Simulation summary

r2SCAN+U gives trigonal Tl₃PbNi₂F₉ (P3̄m1, trigonal) an electron DOS effective mass of 1.3 m_0, a NC (300 K) of 3.6e+19 cm^-3, an energy offset of the next same-spin conduction band of 0.32 eV, a hole mass of 4.6 m_0, a density of states effective mass of holes of 6.0 m_0 and a Nv at 300 K of 3.7e+20 cm^-3.
r2SCAN+rVV10 gives RbLiMgBr4 (P21/m) an electron DOS effective mass of 0.36 m_0, a NC (300 K) of 5.4e+18 cm^-3, an energy separation to the next conduction band of 1.24 eV, a hole mass of 1.6 m_0, a density of states effective mass of holes of 3.2 m_0 and a Nv at 300 K of 1.5e+20 cm^-3.
r2SCAN gives monoclinic KAcPtO₃ (C2/m, monoclinic) an electron DOS effective mass of 2.1 m_0, a NC (300 K) of 7.7e+19 cm^-3, an energy separation to the next conduction band of 0.10 eV, a hole mass of 2.6 m_0, a density of states effective mass of holes of 7.1 m_0 and a Nv at 300 K of 4.7e+20 cm^-3.
r2SCAN+U+rVV10 predicts that monoclinic Cs₆ZnCoO₅ (Cm, monoclinic) has an electron DOS effective mass of 0.27 m_0, a NC (300 K) of 3.5e+18 cm^-3, an energy offset of the next same-spin conduction band of 0.99 eV, an absolute energy difference between the majority- and minority-spin conduction band edges of 0.15 eV, a density of states effective mass of holes of 12 m_0 and a Nv at 300 K of 1e+21 cm^-3.
r2SCAN gives Y9InSi3S21 (R3) an electron DOS effective mass of 1.4 m_0, a NC (300 K) of 4.1e+19 cm^-3, an energy separation to the next conduction band of 0.14 eV, a hole mass of 8.0 m_0, a density of states effective mass of holes of 6.3 m_0 and a Nv at 300 K of 3.9e+20 cm^-3.
r2SCAN gives monoclinic K₂ReF₇ (C2/c, monoclinic) an electron DOS effective mass of 29 m_0, a NC (300 K) of 3.9e+21 cm^-3, an energy offset of the next same-spin conduction band of 0.08 eV, a density of states effective mass of holes of 30 m_0, a Nv at 300 K of 4.2e+21 cm^-3 and a VB1–VB2 splitting in the spin channel of the VBM of 0.10 eV.
r2SCAN predicts that BaGa2GeS6 (P1) has an electron DOS effective mass of 3.4 m_0, a NC (300 K) of 1.6e+20 cm^-3, an energy separation to the next conduction band of 0.16 eV, a hole mass of 1.7 m_0, a density of states effective mass of holes of 4.4 m_0 and a Nv at 300 K of 2.3e+20 cm^-3.
r2SCAN+rVV10 gives C9H13CuIN9S3 (P-1) an electron DOS effective mass of 9.5 m_0, a NC (300 K) of 7.3e+20 cm^-3, an energy separation to the next conduction band of 0.00 eV, a density of states effective mass of holes of 18 m_0, a Nv at 300 K of 1.8e+21 cm^-3 and an energy separation between the two highest valence bands of 0.15 eV.
r2SCAN+rVV10 gives orthorhombic KCaAlTe₃ (Cmcm, orthorhombic) an electron DOS effective mass of 0.45 m_0, a NC (300 K) of 7.5e+18 cm^-3, an energy separation to the next conduction band of 0.30 eV, a hole mass of 0.72 m_0, a density of states effective mass of holes of 2.8 m_0 and a Nv at 300 K of 1.2e+20 cm^-3.
r2SCAN+rVV10 predicts that monoclinic Na₂Y₂NpSe₆ (C2/m, monoclinic) has an electron DOS effective mass of 7.2 m_0, a NC (300 K) of 4.8e+20 cm^-3, an energy offset of the next same-spin conduction band of 0.00 eV, a hole mass of 7.5 m_0, a density of states effective mass of holes of 10 m_0 and a Nv at 300 K of 8.2e+20 cm^-3.
r2SCAN gives triclinic NaCuH₃ (P1̄, triclinic) an electron DOS effective mass of 0.96 m_0, a NC (300 K) of 2.4e+19 cm^-3, an energy separation to the next conduction band of 0.21 eV, a hole mass of 1.1 m_0, a density of states effective mass of holes of 2.2 m_0 and a Nv at 300 K of 8e+19 cm^-3.
r2SCAN gives tetragonal Ca₂AlNbO₆ (I4/m, tetragonal) an electron DOS effective mass of 3.9 m_0, a NC (300 K) of 1.9e+20 cm^-3, an energy separation to the next conduction band of 0.00 eV, a hole mass of 2.0 m_0, a density of states effective mass of holes of 7.5 m_0 and a Nv at 300 K of 5.1e+20 cm^-3.
r2SCAN+rVV10 predicts that tetragonal Ag₂ScGaSe₄ (I4̄, tetragonal) has an electron DOS effective mass of 1.0 m_0, a NC (300 K) of 2.6e+19 cm^-3, an energy separation to the next conduction band of 0.62 eV, a hole mass of 3.3 m_0, a density of states effective mass of holes of 6.9 m_0 and a Nv at 300 K of 4.5e+20 cm^-3.
r2SCAN predicts that AcGaWO6 (P312) has an electron DOS effective mass of 1.1 m_0, a NC (300 K) of 2.8e+19 cm^-3, an energy separation to the next conduction band of 0.83 eV, a hole mass of 1.9 m_0, a density of states effective mass of holes of 5.7 m_0 and a Nv at 300 K of 3.4e+20 cm^-3.
r2SCAN+U predicts that monoclinic Mn₂ZrO₆ (C2/m, monoclinic) has an electron DOS effective mass of 1.7 m_0, a NC (300 K) of 5.5e+19 cm^-3, an energy offset of the next same-spin conduction band of 0.30 eV, a hole mass of 6.0 m_0, a density of states effective mass of holes of 12 m_0 and a Nv at 300 K of 1.1e+21 cm^-3.
r2SCAN+rVV10 gives C2H30MgO18S2 (R-3) an electron DOS effective mass of 0.57 m_0, a NC (300 K) of 1.1e+19 cm^-3, an energy separation to the next conduction band of 1.94 eV, a hole mass of 47 m_0, a density of states effective mass of holes of 17 m_0 and a Nv at 300 K of 1.7e+21 cm^-3.